DFT results

At the r2SCAN level, α-caesium chromium triiodide shows a unit cell volume of 399.3 Å³ and a number of atoms in the cell of 10.
At the PBE level, alpha-Sn (space group Fd-3m) shows a unit cell volume (8 atoms) of 292.5 Å³.
According to HSE12s, chalcopyrite copper indium disulfide has a unit cell volume of 345.7 Å³, a number of formula units Z of 4 and a volume per atom of 21.61 Å³.
According to r2SCAN, Mg7Ag (space group Fm-3m) has a unit cell volume of 681.9 Å³ and a number of atoms in the cell of 32.